Compound; Space group; Method; Average in-plane electron effective mass (r2SCAN) [mₑ]
AlIn2AsSe3; No. 156; derived from a calculation of effective masses (r2SCAN on HSE06+D3's structure, without spin-orbit coupling); 0.14